First-principles data

| formula | symmetry | method | remark | result |
|---|---|---|---|---|
| AuCl | I41/amd | r²SCAN+rVV10 | - | unit-cell volume 388.2 Å³; number of formula units Z 8 |
| O$_{9}$Ti$_{4}$Tl$_{2}$ | #12 | r²SCAN+rVV10 | - | conventional cell volume 820.2 Å³; number of formula units Z 4; volume per atom 13.67 Å³ |
| CsMn2TlSb2 | P4mm | r²SCAN+rVV10 | - | unit cell volume 184.1 Å³; number of atoms in the cell 6 |
| NbAlC2 | P3m1 | PET-OMat-S (machine-learned potential) | doubtful | conventional cell volume 50.02 Å³; number of formula units Z 1; volume per atom 12.50 Å³ |
| Al$_{3}$FeNb$_{2}$ | #212 | r²SCAN | - | cell volume V 361.9 Å³; number of formula units Z 4 |
| As$_{3}$BaRh$_{5}$ | #63 | r²SCAN | - | conventional cell volume 640.8 Å³; number of formula units Z 4 |
| Pd | Fm-3m | vdW-DF2 | - | cell volume 68.32 Å³; number of atoms in the cell 4 |
| Al$_{6}$O$_{12}$SrZr | #5 | SevenNet-l3i5+D3(BJ) (machine-learned potential) | - | unit-cell volume (40 atoms) 480.5 Å³ |
| RhRu$_{11}$ | #25 | GGA-PBE | - | unit cell volume 165.3 Å³; number of formula units Z 1; volume per atom 13.77 Å³ |
| Br$_{17}$Li$_{10}$Sc$_{3}$Te | #1 | r²SCAN | - | conventional cell volume (31 atoms) 773.1 Å³ |
| Pt$_{3}$V | #69 | r²SCAN | - | unit cell volume 235.7 Å³; number of atoms in the cell 16 |
| PtW$_{2}$ | #140 | r²SCAN | - | cell volume (Z = 4) 195.7 Å³ |
| Hf$_{3}$N$_{4}$ (trihafnium tetranitride) | #62 | r²SCAN | - | unit cell volume 322.3 Å³; number of formula units Z 4 |
| B$_{2}$Cs$_{4}$LiNaP$_{4}$ | #8 | r²SCAN+rVV10 | - | volume of the conventional unit cell 720.6 Å³; number of atoms in the cell 24 |
| Ga$_{2}$SSe | #8 | PBE+D3(BJ) | - | unit-cell volume (24 atoms) 556.5 Å³ |
| TaAgNi2 | I4/mmm | GGA-PBEsol | - | cell volume 107.7 Å³; number of formula units Z 2; volume per atom 13.46 Å³ |